Computed values

crystal & space group & experiment & functional & CV at 50 K [J/(mol K)] & CV at 100 K [J/(mol K)] & CV at 200 K [J/(mol K)] & CV at 298 K [J/(mol K)] & CV at 600 K [J/(mol K)] & CV at 1000 K [J/(mol K)] \\
\hline
Nb2CaF12 & C2, monoclinic & - & r2SCAN+rVV10 & 84 & 170 & 261 & 306 & 352 & 366 \\
Bi2Se3 & P-3m1 & Bi2Se3 (R-3m): heat capacity = 124.3 J/(mol K) (298 K) & r2SCAN+rVV10 & 65.5 & 102.5 & 118.5 & 122.0 & 124.0 & 124.5 \\
YB2C2 & P4/mbm & - & DFT-r2SCAN & 7.0 & 23.0 & 50.5 & 70.5 & 102.5 & 115.5 \\
Pa3Cs4O10 & I4/mmm, tetragonal & - & DFT-r2SCAN & 110 & 226 & 338 & 377 & 411 & 420 \\
YHSe & P-6m2, hexagonal & - & DFT-r2SCAN & 12.6 & 33.0 & 45.9 & 52.5 & 65.1 & 70.5 \\
zavaritskite (BiOF) & - & - & DFT-r2SCAN & 20.7 & 41.4 & 60.3 & 67.2 & 72.6 & 74.1 \\
Al4MnZnSe8 & P-4, tetragonal & - & r2SCAN+rVV10 & 104 & 199 & 287 & 318 & 340 & 346 \\
MoYN3 & Cmcm, orthorhombic & - & DFT-r2SCAN & 12.5 & 37.5 & 72.0 & 91.5 & 113.5 & 120.5 \\
RhAlF6 & R-3, rhombohedral & - & DFT-r2SCAN & 16.0 & 56.8 & 120.0 & 152.8 & 185.6 & 194.4 \\
Ga7InN8 & Cm, monoclinic & - & DFT-r2SCAN & 34 & 109 & 216 & 285 & 362 & 386 \\
Zn2GaSbO6 & R3 & - & DFT-r2SCAN & 25 & 76 & 150 & 190 & 231 & 243 \\
GeRuS & Pmn2_1, orthorhombic & - & DFT-r2SCAN & 9.6 & 32.4 & 57.0 & 65.7 & 72.3 & 73.8 \\
RuBiSe & P2_1/c, monoclinic & - & DFT-r2SCAN & 21.3 & 48.0 & 66.0 & 70.5 & 73.8 & 74.4 \\
MgZnS2 & Pmc21 & - & DFT-r2SCAN & 20.0 & 47.2 & 78.0 & 88.8 & 96.8 & 98.8 \\
Y3Ag4InS8 & R-3m & - & r2SCAN+rVV10 & 155 & 267 & 354 & 376 & 394 & 397 \\
Cd4OF6 & P4_2/nmc, tetragonal & - & DFT-r2SCAN & 57 & 136 & 214 & 243 & 266 & 272 \\
Li2SiF6 & P321, trigonal & - & DFT-r2SCAN & 19.8 & 60.3 & 129.6 & 167.4 & 206.1 & 217.8 \\
Ti3O & P312 & - & DFT-r2SCAN & 7.6 & 34.0 & 69.6 & 83.6 & 95.2 & 98.0 \\
GaAgSeS & Cc, monoclinic & - & DFT-r2SCAN & 36.8 & 63.6 & 86.4 & 93.2 & 98.0 & 99.2 \\
VAg2BaS4 & I222, orthorhombic & - & DFT-r2SCAN & 82.4 & 131.2 & 172.0 & 185.6 & 196.0 & 198.4 \\
Be3P2 & P4_2/nmc, tetragonal & - & DFT-r2SCAN & 6.5 & 29.0 & 71.0 & 94.0 & 115.5 & 121.5 \\
CaCsP3O9 & Pnma, orthorhombic & - & DFT-r2SCAN & 62 & 112 & 183 & 230 & 300 & 328 \\
Ba2Si3O8 & P21 & Ba2Si3O8 (P21/c): heat capacity = 53.68 cal/(mol K) (298 K) & DFT-r2SCAN & 52 & 107 & 177 & 220 & 283 & 308 \\
TiBa2OF6 & Cc, monoclinic & - & DFT-r2SCAN & 54 & 121 & 188 & 215 & 239 & 246 \\